At the DFT-HSE06 level, LiCl₅ in Cm, no. 8 shows a calculated minimum direct band gap of 3.49 eV and a calculated Eg (with SOC) of 3.39 eV.

At the DFT-r2SCAN level, LaIr2O6 in P-31m shows a calculated minimum direct band gap of 0.39 eV.

When AlP (F-43m) is measured, the smallest direct gap is 3.62 eV (zincblende, 300 K, excitonic gap, photoluminescence). At the DFT-HSE06 level, zinc-blende aluminum phosphide in F4̄3m, no. 216 shows a calculated minimum direct band gap of 4.20 eV.

According to DFT-HSE06, Cd(NH₃)₂I₂ in C2/m, no. 12 has a calculated minimum direct band gap of 3.88 eV, a calculated Eg (with SOC) of 3.75 eV and a calculated smallest direct gap including spin–orbit coupling (SOC) of 3.75 eV.

At the DFT-HSE06 level, Fr₂Bi₂O₅ in P1, no. 1 shows a calculated minimum direct band gap of 3.32 eV, a calculated Eg (with SOC) of 3.09 eV and a calculated smallest direct gap including spin–orbit coupling (SOC) of 3.23 eV.

As measured, CsBr (Pm-3m) has a band gap of 7.3 eV. At the HSE06 with spin-orbit coupling level, CsCl-type CsBr in Pm-3m (on the r2SCAN+rVV10 structure) shows a calculated minimum direct band gap of 5.58 eV.

According to GW (G₀W₀@r²SCAN), CdAl₄P₄Se in R3m, no. 160 has a calculated minimum direct band gap of 3.39 eV, a quasiparticle renormalization factor Z at the VBM of 0.78, a quasi-particle pole strength at the conduction band bottom of 0.80, a calculated Eg (with SOC) of 2.56 eV and a calculated smallest direct gap including spin–orbit coupling (SOC) of 3.29 eV.

According to DFT-HSE06, Ce₅Hf₂O₁₂ in C2/m, no. 12 has a calculated minimum direct band gap of 0.21 eV.